crystal & symmetry & system & theory & result \\
\hline
orthorhombic ScFeIn$_{5}$ & Pmmm & - & DFT (LDA) & density of states within about 0.4 eV of the Fermi level 0.530 states/eV per atom; largest spin moment on one atom 1.905 μB \\
orthorhombic PuPt & Cmcm & neutral point defect V$_{\mathrm{Pu}}$, simulation box of 24 atoms & GAM & density of states within about 0.4 eV of the Fermi level 2.961 states/eV per atom; spin polarisation near the Fermi level 93.83 %; net spin moment of the cell 62.95 μB; largest spin moment on one atom 5.505 μB \\
cubic Ti$_{2}$Ni & Fd$\bar{3}$m & vanadium replacing titanium (6-fold site), site fraction 1/16 & DFT-PBEsol & density of states within about 0.4 eV of the Fermi level 1.496 states/eV per atom \\
Ta6Pt7 & R-3m & - & HISS & density of states within about 0.4 eV of the Fermi level 0.575 states/eV per atom \\
Pb2Ge3Si3 & Amm2 & - & DFT (r2SCAN) & density of states within about 0.4 eV of the Fermi level 0.060 states/eV per atom; highest zone-centre vibration of the computed cell 350.3 cm⁻¹ \\
TaSe2 & P-6m2 & Y substituting for Ta (site 3 of 3), 25% Y & r2SCAN+D3(BJ) & density of states within about 0.4 eV of the Fermi level 0.699 states/eV per atom \\
hexagonal Hf$_{2}$FeCo$_{3}$ & P6$_{3}$/mmc & - & hybrid DFT (HSE06) & density of states within about 0.4 eV of the Fermi level 0.458 states/eV per atom; spin polarisation near the Fermi level 9.14 %; largest spin moment on one atom 3.117 μB \\
orthorhombic Ta$_{2}$TiMo$_{9}$ & Immm & in the unit cell of Hf$_{2}$TiMo$_{9}$ & DFT (r2SCAN) & density of states within about 0.4 eV of the Fermi level 0.543 states/eV per atom \\
Y3PSe2 & C2/m & - & DFT (r2SCAN) & density of states within about 0.4 eV of the Fermi level 0.401 states/eV per atom \\
orthorhombic Mg$_{3}$Y$_{3}$Hg$_{3}$TlIn$_{2}$ & Imm2 & sheared by +1.5% between the [010] and [001] axes & hybrid DFT (HSE06) & density of states within about 0.4 eV of the Fermi level 0.260 states/eV per atom \\
monoclinic AuAgCuIn$_{3}$ & C2/m & neutral point defect V$_{\mathrm{Cu}}$, simulation box of 36 atoms & BEEF-vdW & density of states within about 0.4 eV of the Fermi level 0.346 states/eV per atom \\
tetragonal CrZn$_{6}$ & I4/mmm & point defect Ni$_{\mathrm{Zn}}$ (site 1 of 2), site fraction 1/24 & hybrid DFT (HSE06) & density of states within about 0.4 eV of the Fermi level 0.297 states/eV per atom; spin polarisation near the Fermi level 1.92 %; net spin moment of the cell 0.610 μB; largest spin moment on one atom 3.689 μB \\